compound, symmetry, case, theory, Em in the (0 0 1) plane [eV], maximum saddle-point energy of jumps in which the solute moves [eV], upper bound on the 3D migration barrier [eV]
wurtzite beryllium monoxide, "P6₃mc, hexagonal", "vacancy-mediated Ti diffusion on the Be sublattice, q=0", DFT-r2SCAN, 2.40, 0.66, 2.72